DFT results

[r2SCAN meta-GGA] Sc2CoRh (P4/mmm): shear modulus = 66.5 GPa, Young's modulus = 169 GPa, Poisson ratio = 0.27, density = 6.52 g/cm³, hydrostatic bulk modulus = 123 GPa, universal anisotropy index = 0.05
[r2SCAN meta-GGA] monoclinic LiSrLuS3 (C2/m): shear modulus = 39.5 GPa, Young's modulus = 97.5 GPa, Poisson ratio = 0.23, density = 4.63 g/cm³, hydrostatic bulk modulus = 60.8 GPa, universal anisotropy index = 0.08
[r2SCAN meta-GGA] monoclinic Er2Pt9Ga3 (C2/c): shear modulus = 47 GPa, Young's modulus = 131 GPa
[r²SCAN+rVV10] trigonal CsHf2As3 (P-3m1): shear modulus = 40 GPa, Young's modulus = 98 GPa
[r2SCAN meta-GGA] rhombohedral tristrontium dinitride (R-3c): shear modulus = 27.1 GPa, Young's modulus = 70.3 GPa, Poisson ratio = 0.30, density = 4.29 g/cm³, hydrostatic bulk modulus = 57.6 GPa, universal anisotropy index = 0.19
[DFT (PBEsol)] rhombohedral MgTi2VN4 (R-3m): shear modulus = 176 GPa, Young's modulus = 431 GPa
[r2SCAN meta-GGA] triclinic Na6P4O10·4H2O (P-1): shear modulus = 21.4 GPa, Young's modulus = 54.7 GPa, Poisson ratio = 0.28, density = 2.29 g/cm³, hydrostatic bulk modulus = 41.2 GPa, universal anisotropy index = 0.34
[r2SCAN meta-GGA] tetragonal ScPd9Zn2 (P4/mmm): shear modulus = 43.6 GPa, Young's modulus = 120 GPa, Poisson ratio = 0.38, density = 10.5 g/cm³, hydrostatic bulk modulus = 165 GPa, universal anisotropy index = 2.2
[r2SCAN meta-GGA] tetragonal LaScP (I4/mmm): shear modulus = 38.2 GPa, Young's modulus = 97.3 GPa, Poisson ratio = 0.27, density = 5.00 g/cm³, hydrostatic bulk modulus = 70.7 GPa, universal anisotropy index = 0.28
[r2SCAN meta-GGA] NiRuAl2 (P4/mmm): shear modulus = 114 GPa, Young's modulus = 287 GPa, Poisson ratio = 0.25, density = 7.05 g/cm³, hydrostatic bulk modulus = 194 GPa, universal anisotropy index = 0.10
[r2SCAN meta-GGA] rhombohedral HfTi2N2 (R-3m): shear modulus = 141 GPa, Young's modulus = 349 GPa
[r²SCAN+U] tetragonal BaSr2CoO5 (I4/mcm): shear modulus = 51.0 GPa, Young's modulus = 128 GPa, Poisson ratio = 0.25, density = 5.42 g/cm³, hydrostatic bulk modulus = 86.7 GPa, universal anisotropy index = 0.11
[r²SCAN+rVV10] monoclinic La3SnTe2 (C2/c): shear modulus = 31 GPa, Young's modulus = 78 GPa
[r2SCAN meta-GGA] Ca2LaTaN4 (Pmn21): shear modulus = 28.8 GPa, Young's modulus = 78.2 GPa, Poisson ratio = 0.36, density = 5.38 g/cm³, hydrostatic bulk modulus = 82.7 GPa, universal anisotropy index = 2.7
[r2SCAN meta-GGA] trigonal ScCu2As2 (P-3m1): shear modulus = 32 GPa, Young's modulus = 88 GPa
[r²SCAN+U] trigonal BaNiIrO6 (P312): shear modulus = 41.6 GPa, Young's modulus = 110 GPa, Poisson ratio = 0.33, density = 6.30 g/cm³, hydrostatic bulk modulus = 103 GPa, universal anisotropy index = 0.93
[r2SCAN meta-GGA] Y2ZrN3 (C2/m): shear modulus = 147 GPa, Young's modulus = 354 GPa
[r2SCAN meta-GGA] Ca3Ni4Ge4 (I-43m): shear modulus = 44.0 GPa, Young's modulus = 114 GPa, Poisson ratio = 0.30, density = 5.53 g/cm³, hydrostatic bulk modulus = 95.7 GPa, universal anisotropy index = 0.03
[r²SCAN+U] orthorhombic FeIn2VO6 (Pca2_1): shear modulus = 75 GPa, Young's modulus = 198 GPa
[r2SCAN meta-GGA] LuV2Al20 (Fd-3m): shear modulus = 64.8 GPa, Young's modulus = 160 GPa, Poisson ratio = 0.24, density = 3.66 g/cm³, hydrostatic bulk modulus = 102 GPa, universal anisotropy index = 0.05
[r2SCAN meta-GGA] orthorhombic Co3Pt (Pmmn): shear modulus = 96.6 GPa, Young's modulus = 254 GPa, Poisson ratio = 0.32, density = 12.9 g/cm³, hydrostatic bulk modulus = 231 GPa, universal anisotropy index = 0.22
[r²SCAN+rVV10] IrCl4F6 (P21/c): shear modulus = 5.4 GPa, Young's modulus = 14.3 GPa, Poisson ratio = 0.31, density = 3.73 g/cm³, hydrostatic bulk modulus = 12.3 GPa, universal anisotropy index = 2.0
[r2SCAN meta-GGA] tetragonal Sr3Zn (P4/mmm): shear modulus = 11.6 GPa, Young's modulus = 28.4 GPa, Poisson ratio = 0.23, density = 3.25 g/cm³, hydrostatic bulk modulus = 17.3 GPa, universal anisotropy index = 0.31
[r2SCAN meta-GGA] tetragonal Ti4TaC5 (I4/mmm): shear modulus = 214 GPa, Young's modulus = 511 GPa
[r²SCAN+U] MgMn4O8 (Pc): shear modulus = 57.5 GPa, Young's modulus = 151 GPa, Poisson ratio = 0.31, density = 4.31 g/cm³, hydrostatic bulk modulus = 134 GPa, universal anisotropy index = 0.60
[r2SCAN meta-GGA] tetragonal Ti5B2Sb (I4/mcm): shear modulus = 73.7 GPa, Young's modulus = 188 GPa, Poisson ratio = 0.28, density = 5.44 g/cm³, hydrostatic bulk modulus = 139 GPa, universal anisotropy index = 0.24
[r2SCAN meta-GGA] orthorhombic Pt2CuGe (Cmcm): shear modulus = 53.6 GPa, Young's modulus = 147 GPa, Poisson ratio = 0.37, density = 14.4 g/cm³, hydrostatic bulk modulus = 183 GPa, universal anisotropy index = 1.4
[r2SCAN meta-GGA] monoclinic Lu2CoGe2 (C2/m): shear modulus = 66 GPa, Young's modulus = 163 GPa
[r²SCAN+rVV10] tetragonal Zr2Ta2W3O2 (I4/mmm): shear modulus = 97 GPa, Young's modulus = 258 GPa
[r2SCAN meta-GGA] hexagonal Zr4AuC2Sb (P-6m2): shear modulus = 49.8 GPa, Young's modulus = 134 GPa, Poisson ratio = 0.35, density = 8.40 g/cm³, hydrostatic bulk modulus = 147 GPa
[r2SCAN meta-GGA] monoclinic Sr3Ni2Ge4 (C2/m): shear modulus = 38.1 GPa, Young's modulus = 95.2 GPa, Poisson ratio = 0.25, density = 5.34 g/cm³, hydrostatic bulk modulus = 61.3 GPa, universal anisotropy index = 0.28
[r2SCAN meta-GGA] cubic WCr22C6 (Fm-3m): shear modulus = 126 GPa, Young's modulus = 269 GPa